First-principles data

| compound | symmetry | functional | result |
|---|---|---|---|
| CeUO4 | R-3m | r²SCAN+U | electron mass (in the ab plane) 2.7 m_e; electron mass (along c) 3.9 m_e |
| BiPaSi2O8 | I-4m2 | r²SCAN | electron mass (along c) 8.0 m_e |
| Bi2Fr3Cl9 | P-3m1 | r²SCAN+rVV10 | electron mass (in the ab plane) 0.55 m_e; electron mass (along c) 1.1 m_e |
| AlPS4 | C2/m | r²SCAN+rVV10 | electron mass (along a) 0.44 m_e; electron mass (along b) 0.53 m_e; electron mass (normal to the ab plane) 2.9 m_e |
| CrSe3O9 | Cc | r²SCAN | electron mass (at 3° from the normal to the bc plane) 0.76 m_e; electron mass (at 3° from c) 4.2 m_e; electron mass (along b) 6.6 m_e |
| C12H12IN3O | P-1 | r²SCAN+rVV10 | electron mass (at 26° from a) 2.2 m_e; electron mass (at 15° from [1−10]) 4.7 m_e; electron mass (at 3° from the normal to the ab plane) 35 m_e |
| Ni4Hf3Sb4 | I-42m | r²SCAN | electron mass (in the ab plane) 1.2 m_e; electron mass (along c) 0.46 m_e |
| TcCd2Na3O6 | C2/m | r²SCAN | electron mass (along b) 2.7 m_e; electron mass (along a) 3.4 m_e; electron mass (normal to the ab plane) 42 m_e |
| LaPS | Pnma | r²SCAN | electron mass (along b) 0.35 m_e; electron mass (along a) 0.37 m_e; electron mass (along c) 0.40 m_e |
| GaLiK2Sb2 | Ibam | r²SCAN+rVV10 | electron mass (along a) 0.47 m_e; electron mass (along b) 1.4 m_e; electron mass (along c) 1.9 m_e |
| ErCaRbBr6 | P-31c | r²SCAN+rVV10 | electron mass (in the ab plane) 4.6 m_e; electron mass (along c) 9.2 m_e |
| NaSiON | Pca2_1 | r²SCAN | electron mass (along b) 0.42 m_e; electron mass (along a) 0.48 m_e; electron mass (along c) 0.51 m_e |